[r²SCAN+rVV10] Ag2MgGaSe4 in I-4: elastic constant (C16) = 0.6 GPa
[r²SCAN+rVV10] V₃S(101) (I4̄2m)/WP₂(010) (Cmc2₁) junction: work of separation = 3.06 J/m², shortest distance across = 2.23 Å, contact potential = -1.25 eV
[r²SCAN] TaRuPdPt in #47: resistivity times mean free path along worst axis = 17.5 ×10⁻¹⁶ Ω m²
[r²SCAN+rVV10] NbC(100) (Fm3̄m)/NbN(100) (Fm3̄m) junction, coincidence cell 2: work of separation = 1.54 J/m², shortest distance across = 2.09 Å, contact potential = 0.624 eV
[HSE12] Ba₂SrY₃Ag₃In₃ in #44: density of states within about 0.4 eV of the Fermi level = 0.526 states/eV per atom
[r²SCAN] Ca3Pt7Si4 in C2/m: electrons per atom (filled shells, Pt 5d) = 9.1, band centre from the Fermi level (filled shells, Pt 5d) = -3.91 eV, electrons per atom (filled shells, Si 3p) = 3.0, band centre from the Fermi level (filled shells, Si 3p) = -4.28 eV
[r²SCAN+rVV10] MgGeBi₂ in #166: density = 7.94 g/cm³, energy above competing phases = 245 meV/atom, cohesive energy = 2.63 eV/atom, states at Fermi level = 0.52 per eV per atom
[r²SCAN] Sr₂Ca₃Ag₂ in #12: permittivity at 633 nm (ε1) = -9.8, permittivity at 633 nm (ε2) = 5.9
[r²SCAN+rVV10] rock-salt plutonium arsenide: reflectance (450 nm) = 35 %, reflectance (550 nm) = 36 %, reflectance (633 nm) = 34 %, reflectance (650 nm) = 33 %
[r²SCAN] LaNbSi₃ in #194: mean ε2 of the transitions between bands from 800 to 2500 nm = 20.0, mean absorption of a small sphere in water from 700 to 1350 nm = 4.7 μm² per μm³, mean absorption of a small sphere in water from 400 to 700 nm = 9.5 μm² per μm³
[r²SCAN] ScMgCuGa in #216: mean Bader basin volume (Sc) = 11.8 Å³, mean Bader basin volume (Mg) = 5.9 Å³, mean Bader basin volume (Cu) = 22.8 Å³, mean Bader basin volume (Ga) = 27.2 Å³
[r²SCAN] Ba₄Ag in #125: magnetic moment = 0.00 μB/atom
[HSE] Rb₃Sr₂NpO₆ in #12: calculated band gap = 3.05 eV
[HSE] ScWN₃ in #11, Wᵢ (remark: further charges may be stable): transition level above valence band (+5/+4) = 0.40 eV, transition level below conduction band (+5/+4) = 2.18 eV, transition level above valence band (+4/+3) = 1.48 eV, transition level below conduction band (+4/+3) = 1.10 eV, transition level above valence band (+3/+2) = 1.55 eV, transition level below conduction band (+3/+2) = 1.04 eV
[r²SCAN] Pd₅AuAl₆ in #65: width of hyperbolic range = 0.00 eV, mean interband ε2 from 800 to 2500 nm = 4.0
[SevenNet-l3i5 (machine-learned potential)] ordered Ta₀.₅Nb₀.₅Sn₂ in #97, under biaxial strain of +1.5% in the (110) plane: volume = 23.1 Å³/atom
[r²SCAN] YScO₃ (yttrium scandate) in #148: electrons per atom (filled shells, Y 4d) = 1.2, band centre from the valence band top (filled shells, Y 4d) = -2.03 eV, electrons per atom (filled shells, Sc 3d) = 1.2, band centre from the valence band top (filled shells, Sc 3d) = -1.94 eV, electrons per atom (filled shells, O 2p) = 5.0, band centre from the valence band top (filled shells, O 2p) = -1.40 eV
[r²SCAN] Ru₀.₂₅Ir₀.₇₅O₂ in #136, randomly substituted solid solution: mean nearest neighbour distances (Ru–O) = 1.98 Å, mean nearest neighbour distances (Ir–O) = 1.98 Å
[HSE] ordered TaSi₁.₅Ge₀.₅ in #38: volume = 14.9 Å³/atom
[r²SCAN] ZrSiSe (zirconium silicon selenide) in #129: bulk modulus = 80 GPa [experimental value: bulk modulus = 80 GPa (tetragonal P4/nmm, 298 K, Birch-Murnaghan fit, B0' = 16, high-pressure synchrotron XRD)]
[r²SCAN + SOC] 2H-WTe2 in P63/mmc, electrons (remark: The undoped crystal's own electrons and holes change the coefficient by 10 μV/K or more up to 10¹⁹ per cm³ at 900 K, and the second set's often at heavier doping and lower temperature too. Those values hang on the gap, and on giving electrons and holes the same relaxation time. r2SCAN usually makes a gap too narrow. HSE06 gives these bands a gap of 0.98 eV): Seebeck coefficient at 300 K (doping 1e+18 per cm³) = -584 μV/K, Seebeck coefficient at 300 K (doping 1e+19 per cm³) = -388 μV/K, Seebeck coefficient at 300 K (doping 1e+20 per cm³) = -205 μV/K, Seebeck coefficient at 300 K (doping 1e+21 per cm³) = -66 μV/K
[r²SCAN] Rb₂LiGaF₆ in #166: shear modulus = 26.4 GPa, Young's modulus = 66.6 GPa, Poisson ratio = 0.26, density = 4.30 g/cm³, hydrostatic bulk modulus = 46.7 GPa, universal anisotropy index = 0.19
[r²SCAN] HfZr₂C₃ in #164: resistivity at 300 K = 16.0 μΩ cm
[r²SCAN] CrSi₄P₄ in #1: elastic constant (C11) = 175 GPa, elastic constant (C12) = 52.9 GPa, elastic constant (C13) = 70.7 GPa, elastic constant (C22) = 216 GPa, elastic constant (C23) = 38.6 GPa, elastic constant (C33) = 188 GPa
[r²SCAN] Zr₃Ti₃CoAs₂ in #189: shear modulus = 76.6 GPa, Young's modulus = 195 GPa, Poisson ratio = 0.27, density = 6.64 g/cm³, hydrostatic bulk modulus = 143 GPa, universal anisotropy index = 0.52
[r²SCAN] Ca2CrO4(IO3)2·H2O in P21/c: electron effective mass = 47.00 m_e
[LDA] AuBiOSe in #67, with the lattice vectors of AuBiOS: calculated band gap = 0.00 eV
[HSE] YbCrTeO₆ in #163: sizes of the largest moments within atomic spheres (Cr) = 2.44 μB, sizes of the largest moments within atomic spheres (Yb) = 0.98 μB
[r²SCAN+U] BiVO(PO4) in P-1: electron effective mass = 1.70 m_e
[r²SCAN+rVV10] InZrTe₂ in #164: mean Bader basin volume (In) = 29.6 Å³, mean Bader basin volume (Zr) = 15.6 Å³, mean Bader basin volume (Te) = 36.5 Å³
[r²SCAN] Y₂RuZn in #225: unscreened plasma energy of free electrons = 4.82 eV, lowest plasmon = 12.66 eV, sunlight absorbed by an opaque piece = 44 %, daylight through a 10 nm film = 31 %, mean interband ε2 from 800 to 2500 nm = 28
[r²SCAN+rVV10] Zn3InPS3 in R3m: shear modulus = 34 GPa, Young's modulus = 87 GPa